crystal; space group; functional; volume per atom [Å3/atom]
Ti₂ZnSi; P4/mmm; r2SCAN+SOC; 14.7
Tl2Zr4N3; R-3m; DFT-r2SCAN; 16.2